Simulation summary

PrRhBr (P-3m1, No. 164)
functional: r²SCAN
average volume per atom: 29.0 Å³/atom

CsKNaSb (P-3m1, No. 164)
functional: r2SCAN+rVV10
average volume per atom: 40.6 Å³/atom